Sc2B3C (Pmm2)
functional: r²SCAN
plasma energy: 5.13 eV
√⟨v_F²⟩: 6.63 ×10⁵ m/s
electrical resistivity times electron MFP: 12.7 ×10⁻¹⁶ Ω m²
lowest Drude plasma frequency: 4.79 eV
plasma frequency along the direction where it is highest: 5.64 eV
product of bulk resistivity and mean free path (ρ0λ) along the optimal axis: 10.4 ×10⁻¹⁶ Ω m²

Sr₃Mg₂Ag₄ (No. 12)
functional: r²SCAN
plasma energy: 4.28 eV
√⟨v_F²⟩: 6.04 ×10⁵ m/s
electrical resistivity times electron MFP: 17.5 ×10⁻¹⁶ Ω m²
lowest Drude plasma frequency: 3.05 eV
plasma frequency along the direction where it is highest: 5.03 eV
product of bulk resistivity and mean free path (ρ0λ) along the optimal axis: 13.3 ×10⁻¹⁶ Ω m²

Ba₅Pt₂Au₅ (No. 12)
functional: r²SCAN
plasma energy: 2.51 eV
√⟨v_F²⟩: 3.82 ×10⁵ m/s
electrical resistivity times electron MFP: 32.9 ×10⁻¹⁶ Ω m²
lowest Drude plasma frequency: 2.42 eV
plasma frequency along the direction where it is highest: 2.61 eV
product of bulk resistivity and mean free path (ρ0λ) along the optimal axis: 29.8 ×10⁻¹⁶ Ω m²

Y₃Se₂S₂ (No. 12)
functional: r²SCAN+rVV10
plasma energy: 3.17 eV
√⟨v_F²⟩: 5.86 ×10⁵ m/s
electrical resistivity times electron MFP: 29.4 ×10⁻¹⁶ Ω m²
lowest Drude plasma frequency: 2.86 eV
plasma frequency along the direction where it is highest: 3.64 eV
product of bulk resistivity and mean free path (ρ0λ) along the optimal axis: 22.4 ×10⁻¹⁶ Ω m²

BaRh₆Bi₄ (No. 187)
functional: r²SCAN
plasma energy: 2.83 eV
√⟨v_F²⟩: 3.51 ×10⁵ m/s
electrical resistivity times electron MFP: 24.0 ×10⁻¹⁶ Ω m²
lowest Drude plasma frequency: 2.72 eV
plasma frequency along the direction where it is highest: 3.02 eV
product of bulk resistivity and mean free path (ρ0λ) along the optimal axis: 21.7 ×10⁻¹⁶ Ω m²

Ba₄Se₂IBr (No. 10)
functional: r²SCAN+rVV10
plasma energy: 3.36 eV
√⟨v_F²⟩: 5.98 ×10⁵ m/s
electrical resistivity times electron MFP: 27.5 ×10⁻¹⁶ Ω m²
lowest Drude plasma frequency: 3.27 eV
plasma frequency along the direction where it is highest: 3.48 eV
product of bulk resistivity and mean free path (ρ0λ) along the optimal axis: 26.1 ×10⁻¹⁶ Ω m²

Y₆As₂P₃Se (No. 12)
functional: r²SCAN
plasma energy: 3.29 eV
√⟨v_F²⟩: 7.76 ×10⁵ m/s
electrical resistivity times electron MFP: 36.4 ×10⁻¹⁶ Ω m²
lowest Drude plasma frequency: 2.85 eV
plasma frequency along the direction where it is highest: 3.60 eV
product of bulk resistivity and mean free path (ρ0λ) along the optimal axis: 31.6 ×10⁻¹⁶ Ω m²

Y2InGa9 (P4/mmm)
functional: r²SCAN
plasma energy: 5.86 eV
√⟨v_F²⟩: 7.93 ×10⁵ m/s
electrical resistivity times electron MFP: 12.0 ×10⁻¹⁶ Ω m²
lowest Drude plasma frequency: 5.13 eV
plasma frequency along the direction where it is highest: 6.20 eV
product of bulk resistivity and mean free path (ρ0λ) along the optimal axis: 11.0 ×10⁻¹⁶ Ω m²

SrAg₃In₃ (No. 59)
functional: r²SCAN
plasma energy: 4.52 eV
√⟨v_F²⟩: 7.81 ×10⁵ m/s
electrical resistivity times electron MFP: 19.9 ×10⁻¹⁶ Ω m²
lowest Drude plasma frequency: 3.85 eV
plasma frequency along the direction where it is highest: 5.31 eV
product of bulk resistivity and mean free path (ρ0λ) along the optimal axis: 14.0 ×10⁻¹⁶ Ω m²

CaCuP (No. 109)
functional: r²SCAN
plasma energy: 1.82 eV
√⟨v_F²⟩: 2.89 ×10⁵ m/s
electrical resistivity times electron MFP: 44.9 ×10⁻¹⁶ Ω m²
lowest Drude plasma frequency: 1.67 eV
plasma frequency along the direction where it is highest: 1.89 eV
product of bulk resistivity and mean free path (ρ0λ) along the optimal axis: 39.1 ×10⁻¹⁶ Ω m²

MgIr₂Zn₃Si₂ (No. 156)
functional: r²SCAN
plasma energy: 5.53 eV
√⟨v_F²⟩: 10.4 ×10⁵ m/s
electrical resistivity times electron MFP: 17.5 ×10⁻¹⁶ Ω m²
lowest Drude plasma frequency: 1.58 eV
plasma frequency along the direction where it is highest: 6.67 eV
product of bulk resistivity and mean free path (ρ0λ) along the optimal axis: 12.0 ×10⁻¹⁶ Ω m²

Mn3Ni20P6 (Fm-3m)
functional: r²SCAN
plasma energy: 1.51 eV
√⟨v_F²⟩: 2.21 ×10⁵ m/s
electrical resistivity times electron MFP: 51.2 ×10⁻¹⁶ Ω m²
current spin polarization: 38 %

ordered Ba₀.₅Sr₀.₅Ag (No. 225)
functional: r²SCAN
plasma energy: 4.31 eV
√⟨v_F²⟩: 5.35 ×10⁵ m/s
electrical resistivity times electron MFP: 14.6 ×10⁻¹⁶ Ω m²

Pd9Zn2Bi (P4/mmm)
functional: r²SCAN
plasma energy: 3.65 eV
√⟨v_F²⟩: 3.10 ×10⁵ m/s
electrical resistivity times electron MFP: 14.4 ×10⁻¹⁶ Ω m²
lowest Drude plasma frequency: 3.46 eV
plasma frequency along the direction where it is highest: 3.74 eV
product of bulk resistivity and mean free path (ρ0λ) along the optimal axis: 14.0 ×10⁻¹⁶ Ω m²

Co₄InS₈ (No. 216)
functional: r²SCAN
plasma energy: 1.05 eV
√⟨v_F²⟩: 0.91 ×10⁵ m/s
electrical resistivity times electron MFP: 45.0 ×10⁻¹⁶ Ω m²
current spin polarization: -87 %

ScGaAl (No. 194)
functional: r²SCAN
plasma energy: 4.67 eV
√⟨v_F²⟩: 6.33 ×10⁵ m/s
electrical resistivity times electron MFP: 15.2 ×10⁻¹⁶ Ω m²
lowest Drude plasma frequency: 3.89 eV
plasma frequency along the direction where it is highest: 5.93 eV
product of bulk resistivity and mean free path (ρ0λ) along the optimal axis: 9.99 ×10⁻¹⁶ Ω m²

Ti₆NbIn₃ (No. 11)
functional: r²SCAN
plasma energy: 1.54 eV
√⟨v_F²⟩: 1.69 ×10⁵ m/s
electrical resistivity times electron MFP: 38.0 ×10⁻¹⁶ Ω m²
lowest Drude plasma frequency: 1.28 eV
plasma frequency along the direction where it is highest: 1.71 eV
product of bulk resistivity and mean free path (ρ0λ) along the optimal axis: 32.2 ×10⁻¹⁶ Ω m²

LaMg₂ (No. 194)
functional: r²SCAN
plasma energy: 2.43 eV
√⟨v_F²⟩: 2.56 ×10⁵ m/s
electrical resistivity times electron MFP: 24.7 ×10⁻¹⁶ Ω m²
lowest Drude plasma frequency: 2.16 eV
plasma frequency along the direction where it is highest: 2.55 eV
product of bulk resistivity and mean free path (ρ0λ) along the optimal axis: 23.5 ×10⁻¹⁶ Ω m²

Ni₂MnAl (No. 123)
functional: r²SCAN
plasma energy: 5.54 eV
√⟨v_F²⟩: 6.53 ×10⁵ m/s
electrical resistivity times electron MFP: 11.2 ×10⁻¹⁶ Ω m²
lowest Drude plasma frequency: 5.18 eV
plasma frequency along the direction where it is highest: 6.19 eV
product of bulk resistivity and mean free path (ρ0λ) along the optimal axis: 7.67 ×10⁻¹⁶ Ω m²

W₅SiB₂ (No. 140)
functional: r²SCAN
plasma energy: 5.02 eV
√⟨v_F²⟩: 4.99 ×10⁵ m/s
electrical resistivity times electron MFP: 10.4 ×10⁻¹⁶ Ω m²
lowest Drude plasma frequency: 4.92 eV
plasma frequency along the direction where it is highest: 5.21 eV
product of bulk resistivity and mean free path (ρ0λ) along the optimal axis: 9.58 ×10⁻¹⁶ Ω m²

ZrTi₄N₆ (No. 63)
functional: r²SCAN
plasma energy: 3.13 eV
√⟨v_F²⟩: 3.26 ×10⁵ m/s
electrical resistivity times electron MFP: 18.3 ×10⁻¹⁶ Ω m²
lowest Drude plasma frequency: 1.79 eV
plasma frequency along the direction where it is highest: 4.12 eV
product of bulk resistivity and mean free path (ρ0λ) along the optimal axis: 12.0 ×10⁻¹⁶ Ω m²

HfNb₂B₆ (No. 191)
functional: r²SCAN
plasma energy: 6.84 eV
√⟨v_F²⟩: 8.12 ×10⁵ m/s
electrical resistivity times electron MFP: 8.87 ×10⁻¹⁶ Ω m²
lowest Drude plasma frequency: 6.82 eV
plasma frequency along the direction where it is highest: 6.88 eV
product of bulk resistivity and mean free path (ρ0λ) along the optimal axis: 8.75 ×10⁻¹⁶ Ω m²

Y₄Ta₂Al₃C₃ (No. 15)
functional: r²SCAN
plasma energy: 2.43 eV
√⟨v_F²⟩: 3.56 ×10⁵ m/s
electrical resistivity times electron MFP: 31.1 ×10⁻¹⁶ Ω m²
lowest Drude plasma frequency: 1.37 eV
plasma frequency along the direction where it is highest: 2.89 eV
product of bulk resistivity and mean free path (ρ0λ) along the optimal axis: 22.6 ×10⁻¹⁶ Ω m²

Sr2Al3Ge (R-3m)
functional: r²SCAN
plasma energy: 4.45 eV
√⟨v_F²⟩: 6.47 ×10⁵ m/s
electrical resistivity times electron MFP: 17.6 ×10⁻¹⁶ Ω m²
lowest Drude plasma frequency: 4.07 eV
plasma frequency along the direction where it is highest: 4.63 eV
product of bulk resistivity and mean free path (ρ0λ) along the optimal axis: 16.5 ×10⁻¹⁶ Ω m²

Sc₈P₃OS₃ (No. 166)
functional: r²SCAN
plasma energy: 2.75 eV
√⟨v_F²⟩: 3.66 ×10⁵ m/s
electrical resistivity times electron MFP: 26.5 ×10⁻¹⁶ Ω m²
lowest Drude plasma frequency: 2.49 eV
plasma frequency along the direction where it is highest: 2.87 eV
product of bulk resistivity and mean free path (ρ0λ) along the optimal axis: 24.4 ×10⁻¹⁶ Ω m²

ThCu₅In (No. 62)
functional: r²SCAN
plasma energy: 2.62 eV
√⟨v_F²⟩: 3.35 ×10⁵ m/s
electrical resistivity times electron MFP: 26.8 ×10⁻¹⁶ Ω m²
lowest Drude plasma frequency: 2.34 eV
plasma frequency along the direction where it is highest: 3.08 eV
product of bulk resistivity and mean free path (ρ0λ) along the optimal axis: 21.1 ×10⁻¹⁶ Ω m²

Dy₅Ni₂In₄ (No. 55)
functional: r²SCAN
plasma energy: 2.89 eV
√⟨v_F²⟩: 3.34 ×10⁵ m/s
electrical resistivity times electron MFP: 22.1 ×10⁻¹⁶ Ω m²
lowest Drude plasma frequency: 1.77 eV
plasma frequency along the direction where it is highest: 4.00 eV
product of bulk resistivity and mean free path (ρ0λ) along the optimal axis: 13.4 ×10⁻¹⁶ Ω m²

NiPd₃Zn₁₂ (No. 123)
functional: r²SCAN
plasma energy: 8.15 eV
√⟨v_F²⟩: 11.0 ×10⁵ m/s
electrical resistivity times electron MFP: 8.29 ×10⁻¹⁶ Ω m²
lowest Drude plasma frequency: 7.96 eV
plasma frequency along the direction where it is highest: 8.25 eV
product of bulk resistivity and mean free path (ρ0λ) along the optimal axis: 8.04 ×10⁻¹⁶ Ω m²

TaPt₅Cu₂ (No. 139)
functional: r²SCAN
plasma energy: 3.38 eV
√⟨v_F²⟩: 4.32 ×10⁵ m/s
electrical resistivity times electron MFP: 19.9 ×10⁻¹⁶ Ω m²
lowest Drude plasma frequency: 3.32 eV
plasma frequency along the direction where it is highest: 3.51 eV
product of bulk resistivity and mean free path (ρ0λ) along the optimal axis: 19.6 ×10⁻¹⁶ Ω m²

Sc₆SbP₃S₂ (No. 12)
functional: r²SCAN
plasma energy: 3.92 eV
√⟨v_F²⟩: 6.12 ×10⁵ m/s
electrical resistivity times electron MFP: 20.3 ×10⁻¹⁶ Ω m²
lowest Drude plasma frequency: 3.61 eV
plasma frequency along the direction where it is highest: 4.09 eV
product of bulk resistivity and mean free path (ρ0λ) along the optimal axis: 18.5 ×10⁻¹⁶ Ω m²

VCrRhIr (No. 47)
functional: r²SCAN
plasma energy: 4.07 eV
√⟨v_F²⟩: 3.72 ×10⁵ m/s
electrical resistivity times electron MFP: 12.0 ×10⁻¹⁶ Ω m²
lowest Drude plasma frequency: 3.82 eV
plasma frequency along the direction where it is highest: 4.39 eV
product of bulk resistivity and mean free path (ρ0λ) along the optimal axis: 11.1 ×10⁻¹⁶ Ω m²

YbAl₃AmO₇ (No. 35)
functional: r²SCAN
plasma energy: 0.22 eV
√⟨v_F²⟩: 0.14 ×10⁵ m/s
electrical resistivity times electron MFP: 151 ×10⁻¹⁶ Ω m²
lowest Drude plasma frequency: 0.10 eV
plasma frequency along the direction where it is highest: 0.29 eV
product of bulk resistivity and mean free path (ρ0λ) along the optimal axis: 96.6 ×10⁻¹⁶ Ω m²